Calculated properties

r²SCAN predicts that Mn22SiC6 (Fm-3m, No. 225) has a V_zz at the Si nucleus of 0.46 ×10²¹ V/m², an electric field gradient asymmetry η at the silicon nucleus of 0.00, a V_zz at the C nucleus of 0.76 ×10²¹ V/m² and an electric field gradient asymmetry η at the carbon nucleus of 0.48.

r²SCAN gives Be2(BO3)F (R-3c) a highest polar LO phonon frequency of 1460 cm-1.